Simulation summary

We ran r2SCAN on manganese phosphorus trisulfide in C2/m, #12 and found that its enthalpy of formation is -0.67 eV per atom.